First-principles data

Y6Mg5Sn (space group Cmmm)
functional: Ziman's formula (on r2SCAN's electron-phonon coupling, with PBEsol's spin-orbit correction)
r2SCAN phonon-limited temperature coefficient of resistivity α at 300 K with any correction for spin-orbit coupling: 0.357 % per K

CoNiPtSi6 (space group Imm2), spin-orbit: if heavy
functional: Ziman's formula (on r2SCAN's electron-phonon coupling, with PBEsol's spin-orbit correction)
r2SCAN phonon-limited temperature coefficient of resistivity α at 300 K with any correction for spin-orbit coupling: 0.408 % per K

Sr3Cu4Sb4 (space group C2/m)
functional: Ziman's formula (on r2SCAN's electron-phonon coupling, with PBEsol's spin-orbit correction)
r2SCAN phonon-limited temperature coefficient of resistivity α at 300 K with any correction for spin-orbit coupling: 0.346 % per K